1. C6H7Br2NO (P21/c): r²SCAN+rVV10 electron DOS mass mde 4.9 m_e, effective conduction band density of states (300 K) 2.7e+20 per cm³, ΔE to next CB 0.03 eV, hole effective mass 5.6 m_e, density of states effective mass of holes 4.7 m_e, effective density of states for holes at room temperature 2.6e+20 per cm³
2. monoclinic BiLa4O4I (C2/m), temperature: 300: r2SCAN r2SCAN Boltzmann-transport lattice thermal conductivity κl along the best-conducting direction at room temperature 4.19 W/(m·K), κL (avg., isotopically pure, 300 K, r2SCAN-BTE) 2.97 W/(m·K), τ_4ph⁻¹/τ_tot⁻¹ for heat-carrying modes (r2SCAN-BTE, T = 300 K) 15.0 %, Λ at κ_cum/κL = 0.5 (r2SCAN phonon BTE, 300 K) 10.7 nm, lattice thermal conductivity along the a axis at room temperature from the Boltzmann transport equation with r2SCAN 1.80 W/(m·K), κL along b at room temperature (r2SCAN, phonon BTE) 4.19 W/(m·K)
3. tetragonal Ag2EuKTe4 (P4mm): r²SCAN+rVV10 Drude plasma frequency 3.87 eV, root-mean-square Fermi velocity 5.12 ×10⁵ m/s, λ × ρ0 31.1 ×10⁻¹⁶ Ω m², smallest intraband plasma frequency 0.17 eV, ħω_p (max) 4.73 eV, ρ0λ along the best axis 20.9 ×10⁻¹⁶ Ω m²
4. orthorhombic ordered Sr2.5Ca0.5AlO4F (Fmm2), sulfur-for-fluorine substitution: r²SCAN with HSE06 band edges (remark: further charges may be stable) (+/−) transition level above the valence band 1.28 eV, (+/−) transition level below the conduction band 4.72 eV
5. tetragonal Zn4O3S (I-42m): the study of doping limits (r²SCAN, against HSE06's band edges) CBM energy minus n-type Fermi-level pinning energy -1.49 eV, p-type pinning energy relative to the VBM 0.71 eV
6. C3H7NO2 (P-1): HSE06+D3 calculated smallest direct gap 7.473 eV
7. monoclinic VBa2O4 (P2_1/c): r²SCAN+U and HSE06 strongest infrared line wavenumber 653 cm^-1, maximum IR mode intensity 1359 km/mol, infrared intensity sum 5727 km/mol, highest polar LO phonon frequency 801 cm^-1
8. Cd2TeO5 (C2/c): r²SCAN shifted to the HSE06 gap real part of the refractive index at 589 nm with the electric field 48° off the a axis 2.04, index of refraction at 589 nm for light polarized 28° from the c-axis 2.06, RI at 589 nm (along b) 2.08
9. NbSi2 on CdS(0001): r²SCAN with HSE06 band edges (remark: this method failed a lab check: a barrier's change between two contacts on one III–V crystal; this method failed a lab check: a barrier's change between two nitrides or other such compounds on Si or Ge) electron barrier height -0.177 eV, hole barrier height 2.34 eV
10. gamma-InSe (R3m): HSE06 with spin–orbit coupling intrinsic σ/τ along the a axis at 600 K 4e-05 ×10¹⁸ per Ω m s, intrinsic σ/τ along the a axis at 900 K 0.0028 ×10¹⁸ per Ω m s, conductivity-to-relaxation-time ratio (undoped, c direction, 600 K) 8.4e-05 ×10¹⁸ per Ω m s, conductivity-to-relaxation-time ratio (undoped, c direction, 900 K) 0.0056 ×10¹⁸ per Ω m s
11. monoclinic RhFe5 (C2/m): MACE-MPA-0 (machine-learned potential) formation energy from the elements 0.0 eV per atom
12. FeSi-type BeAu: r2SCAN shear modulus μ 49.0 GPa, elastic modulus 134 GPa, transverse contraction ratio 0.36, density ρ 13.3 g cm⁻³, bulk modulus under hydrostatic loading 160 GPa, Ranganathan–Ostoja-Starzewski anisotropy index 0.00
13. 84.4SiO2-11.6P2O5-4B2O3 glass (mol%): r²SCAN+rVV10 (remark: a learned potential made the glass) density ρ 2.217 g cm⁻³, Young's modulus E 55.7 GPa, mean number of nearest neighbours around a cation 3.99, avg. bond length 1.593 Å, energy of formation from the elements -2.78 eV per atom
14. rhombohedral GaV2C (R3m): r2SCAN ab-plane electron-phonon resistivity at room temperature 14.42 micro-ohm cm, ρph(300 K) along c 67.35 micro-ohm cm, e-ph coupling constant 0.295, average distance an electron travels between collisions at room temperature 6.709 nm
15. 3R-molybdenum diselenide: r²SCAN+rVV10 volume per atom 21 Å3/atom
16. rhombohedral Al2Pt7Ba3 (R-3m): r2SCAN energy width ΔE of the hyperbolic window 0.00 eV, average interband contribution to Im(ε) in the 800–2500 nm range 37
17. monoclinic Sr4NaSb3O12 (P2_1/c): r2SCAN elastic tensor component C46 2.2 GPa
18. tetragonal MgCu2O4 (I4_1/a): r2SCAN elastic tensor component C16 20.0 GPa
19. AlGaN2(100) [wurtzite (11-20)]/InPO4(011) junction: r²SCAN+rVV10 with HSE06 band edges ΔEv (film relative to the substrate) 1.18 eV, ΔEc (film relative to the substrate) 1.04 eV
20. tetragonal RhCrV2 (P4/mmm): r²SCAN with spin–orbit coupling orbital contribution to the V magnetic moment with spins oriented along the c axis -0.006 μ_B, orbital contribution to the Rh magnetic moment with spins oriented along the c axis -0.012 μ_B, orbital magnetic moment of vanadium with spins along the a axis -0.007 μ_B, orbital magnetic moment of chromium with spins along the a axis -0.004 μ_B, orbital magnetic moment of rhodium with spins along the a axis -0.010 μ_B
21. HfS2(0001) on Bi2Te2Se(0001): r²SCAN+rVV10 work of interfacial separation 0.229 J m-2, shortest interatomic distance across the interface 3.58 Å, potential step due to the interface dipole 0.112 eV
22. tetragonal dicobalt boride (I4/mcm): r2SCAN average linear CTE at 100 K 4.1 10⁻⁶/K, average linear CTE at 200 K 7.9 10⁻⁶/K, average linear CTE at room temperature 9.5 10⁻⁶/K, average linear CTE at 400 K 10.2 10⁻⁶/K, average linear CTE at 500 K 10.6 10⁻⁶/K, average linear CTE at 700 K 10.9 10⁻⁶/K
23. orthorhombic HfBa3F10 (Cmcm), potassium-for-barium substitution, Wyckoff site 4c, atomic coordinates 0, 0.11, 0.25: r²SCAN with HSE06 band edges (remark: further charges may be stable) ZPL of the conduction-band-to-defect transition (initial charge state 0) 6.38 eV, relaxation energy E_rel (electron capture, initial charge 0) 3.09 eV, mean phonon energy ħω for electron capture at q = 0 44 meV, Huang–Rhys factor S (lower bound, electron capture, q = 0) 70.9, classical energy barrier to non-radiative electron capture by the defect in charge state 0 0.88 eV, luminescence peak if a centre of charge 0 captures an electron radiatively 3.30 eV
24. monoclinic MnTaTi3 (C2/m): r2SCAN volume per atom 16 Å3/atom